- Nb5Ge3 (space group I4/mcm): RPBE volume of the conventional unit cell (Z = 4) 548.2 Å³
- KY2AgO4 (space group C2/m): PET-MAD-S 1.6 (machine-learned potential) unit cell volume 242.4 Å³, number of formula units Z 2
- ordered In0.8Ga0.2P0.2Sb0.8 (space group Imm2): r2SCAN meta-GGA cell volume V 638.1 Å³, number of atoms in the cell 20
- Ga3Al2N4Sb (space group Cm): r2SCAN meta-GGA conventional cell volume (Z = 2) 267.5 Å³, volume per atom 13.38 Å³
- In2Se (space group P6_3/mmc): r2SCAN+rVV10 unit cell volume (Z = 2) 164.5 Å³
- (NH4)2CrO4 (space group C2/m): r2SCAN+rVV10 unit-cell volume (Z = 4) 508.2 Å³
- AgScSe2 (space group R-3m): MACE-MPA-0 (machine-learned potential) unit cell volume (hexagonal axes) 271.1 Å³, number of atoms in the cell 12, volume per atom 22.59 Å³
- SnGe (space group F-43m): PET-MAD-S 1.6 (machine-learned potential) volume of the unit cell 232.6 Å³, number of formula units Z 4
- FeBe8Si7As12P4 (space group P1): r2SCAN meta-GGA cell volume 588.5 Å³, number of atoms in the cell 32
- NaTiVS3 (space group Cmcm): r2SCAN meta-GGA unit-cell volume 445.9 Å³, number of atoms in the cell 24, volume per atom 18.58 Å³
- Mn3Fe4Co (space group Pmm2): r2SCAN meta-GGA (remark: doubtful: the cell isn't fully relaxed) unit-cell volume (8 atoms) 100.7 Å³
- Cu: vdW-DF2 unit cell volume (4 atoms) 51.78 Å³
- La2ScAlO6 (space group P21/c): MACE-MPA-0 (machine-learned potential) cell volume 245.9 Å³, number of atoms in the cell 20
- SnSi2Ge3 (space group I-4m2): MACE-MPA-0 (machine-learned potential) volume of the unit cell 286.5 Å³, number of formula units Z 2, volume per atom 23.87 Å³
- Ge3Cl4Br2 (space group P-3m1): SCAN+rVV10 cell volume V 237.9 Å³, number of atoms in the cell 9, volume per atom 26.44 Å³
- Co8Rh3 (space group C2/m): SevenNet-0 (machine-learned potential) unit-cell volume 258.3 Å³, number of formula units Z 2
- natisite-type Li2TiGeO5: r2SCAN+D3 unit cell volume (Z = 2) 190.3 Å³
- MnO (space group P-62m): DFT (PBEsol) (remark: doubtful) conventional cell volume 58.52 Å³, number of formula units Z 3
- Ca2PdZrO6 (space group P2_1/c): r2SCAN meta-GGA unit cell volume 243.6 Å³, number of formula units Z 2, volume per atom 12.18 Å³
- CuAl2-type Ta2Ni (space group I4/mcm): DFT (PBE) unit-cell volume 188.8 Å³, number of formula units Z 4, volume per atom 15.74 Å³
- Zn5AuCu2 (space group I4/mmm): DFT (PBEsol) unit cell volume 215.7 Å³, number of atoms in the cell 16
- Cr2TaO6 (space group P42/mnm): r2SCAN+U+rVV10 unit-cell volume 185.4 Å³, number of atoms in the cell 18, volume per atom 10.30 Å³
- cubic RbGeBr3 (space group Pm-3m): rev-vdW-DF2 unit cell volume 165.7 Å³, number of atoms in the cell 5, volume per atom 33.14 Å³
- GaB3As4 (space group P3m1): MACE-MPA-0 (machine-learned potential) conventional cell volume 126.9 Å³, number of formula units Z 1